B1 RbCl by AM05 → conventional cell volume 295.4 Å³, number of atoms in the cell 8
Ge2 Ir2 Ni1 Pd1 Si2 (Pm) by DFT-PBEsol → conventional cell volume 115.2 Å³, number of formula units Z 1
CuF2 (P42/mnm) by MACE-MPA-0 (machine-learned potential) → conventional cell volume (Z = 2) 70.44 Å³, volume per atom 11.74 Å³
Be1 Ga1 N1 S1 (P3m1) by DFT-r2SCAN → conventional cell volume (12 atoms) 152.0 Å³